Calculated properties

We ran r2SCAN on a (110) slab of Sr₃Ca₂Ge₂N₆ (C2/m) and found that its surface energy σ is 1.0 J/m^2.
We ran r2SCAN on the (120) surface of BeCN2 (Pna21) and found that its surface energy σ is 1.6 J/m^2.
We ran r2SCAN on the (100) surface of Co3B (Pnma) (ending in Co over B) and found that its surface energy σ is 2.8 J/m^2.
When a (110) slab of ZnInGaGeAs₄ (Pc) is calculated with r2SCAN, the surface energy σ is 0.6 J/m^2.
When a (112) slab of MgMnTe₂ (P-4m2) is calculated with r²SCAN+rVV10, the surface energy σ is 0.5 J/m^2.
When a (112) slab of AgCuHgSnTe₄ (I-4) is calculated with r²SCAN+rVV10, the surface energy σ is 0.4 J/m^2.
When the (001) surface of Pt3Ga (I4/mcm) (ending in half a plane of Pt over PtGa) is calculated with r2SCAN, the surface energy σ is 2.1 J/m^2.